{"compound": "Y-Ni-Zn compound YNi2Zn4", "space_group": "No. 136", "method": "HSE06 hybrid DFT", "density of states N(E) averaged over approximately EF ± 0.4 eV [states/eV per atom]": 0.295}
{"compound": "Ti4Fe2Ir4Pd2Zn3Ga", "space_group": "No. 42", "method": "GGA-PBEsol", "density of states N(E) averaged over approximately EF ± 0.4 eV [states/eV per atom]": 0.355, "mixing enthalpy with respect to P-4m2 Ti2FeIr2PdZn2 and P-4m2 Ti2FeIr2PdGa2 [meV/atom]": -4.591}
{"compound": "Ti2AlC MAX phase", "space_group": "P63/mmc", "method": "optB86b-vdW", "density of states N(E) averaged over approximately EF ± 0.4 eV [states/eV per atom]": 0.408}
{"compound": "Ag-In-Pb compound Ag2In9Pb", "space_group": "No. 12", "system": "far configuration", "method": "SOGGA11", "density of states N(E) averaged over approximately EF ± 0.4 eV [states/eV per atom]": 0.421}
{"compound": "Ag2PbSSe2", "space_group": "No. 36", "method": "GGA-PBEsol", "density of states N(E) averaged over approximately EF ± 0.4 eV [states/eV per atom]": 0.479}
{"compound": "Sn5SiGe6", "space_group": "No. 156", "system": "biaxially strained by -1% in the (0001) plane", "method": "HSE06 hybrid DFT", "density of states N(E) averaged over approximately EF ± 0.4 eV [states/eV per atom]": 0.031}
{"compound": "Ca-La-In compound Ca2LaIn9", "space_group": "No. 123", "method": "r2SCAN meta-GGA", "density of states N(E) averaged over approximately EF ± 0.4 eV [states/eV per atom]": 0.471}
{"compound": "Pd-Ni-Au compound Pd6NiAu", "space_group": "No. 123", "system": "magnetic ordering: ferromagnetic", "method": "r2SCAN meta-GGA", "density of states N(E) averaged over approximately EF ± 0.4 eV [states/eV per atom]": 1.104, "degree of spin polarisation around EF [%]": -41.29, "largest local magnetic moment (spin contribution) [Bohr magnetons]": 1.076}
{"compound": "cobalt mercury fluoride CoHgF2", "space_group": "No. 166", "system": "collinear uudd ordering", "method": "GGA-PBEsol", "density of states N(E) averaged over approximately EF ± 0.4 eV [states/eV per atom]": 0.835, "largest local magnetic moment (spin contribution) [Bohr magnetons]": 2.476}
{"compound": "vanadium tin niobium sulfide VSn2NbS8", "space_group": "No. 10", "system": "S-site Se (Se_S) (site 2 of 4), substituted fraction x = 1/16", "method": "MS-B86bl", "density of states N(E) averaged over approximately EF ± 0.4 eV [states/eV per atom]": 0.172, "degree of spin polarisation around EF [%]": 73.94, "total magnetization of the cell [Bohr magnetons]": 3.998, "largest local magnetic moment (spin contribution) [Bohr magnetons]": 1.674}
{"compound": "Ti-W compound TiW6", "space_group": "No. 166", "system": "neutral W-site vacancy (V_W) (next to 3 Ti and 11 W), calculated in a cell of 28 atoms", "method": "GGA-PBEsol", "density of states N(E) averaged over approximately EF ± 0.4 eV [states/eV per atom]": 0.625}
{"compound": "Ti-Co-Ni-Al compound TiCoNiAl", "space_group": "No. 93", "method": "GGA-PBEsol", "density of states N(E) averaged over approximately EF ± 0.4 eV [states/eV per atom]": 0.833, "maximum zone-centre vibrational frequency of the computational cell [cm-1]": 365.3, "energy per atom referenced to the F-43m atomic arrangement [meV/atom]": 79.28}
{"compound": "lanthanum manganese oxide La2MnO4", "space_group": "No. 139", "method": "r2SCAN meta-GGA", "density of states N(E) averaged over approximately EF ± 0.4 eV [states/eV per atom]": 0.236, "degree of spin polarisation around EF [%]": -26.41, "largest local magnetic moment (spin contribution) [Bohr magnetons]": 4.055}
{"compound": "Ca-Mg-Cd-Al compound Ca3MgCdAl", "space_group": "No. 139", "method": "DFT-LDA", "density of states N(E) averaged over approximately EF ± 0.4 eV [states/eV per atom]": 0.633, "mixing enthalpy with respect to P4/mmm Ca3Mg2Al and P4/mmm Ca3Cd2Al [meV/atom]": 1.646}
{"compound": "copper tin antimonide CuSn2Sb3", "space_group": "No. 9", "system": "under an applied pressure of 2 GPa", "method": "GGA-PBEsol", "density of states N(E) averaged over approximately EF ± 0.4 eV [states/eV per atom]": 0.164}
{"compound": "Nb-Mo-Co compound NbMoCo", "space_group": "No. 8", "system": "under an applied pressure of 7.5 GPa", "method": "MS1", "density of states N(E) averaged over approximately EF ± 0.4 eV [states/eV per atom]": 0.932}